- Ra2La3Cu2AmO10 in Amm2, No. 38: r²SCAN+U site moments (Am) 5.35 μB
- La3GaO in P4/mmm, No. 123: r²SCAN reflectance (450 nm) 58 %, reflectance (550 nm) 60 %, reflectance (633 nm) 64 %, reflectance (650 nm) 64 %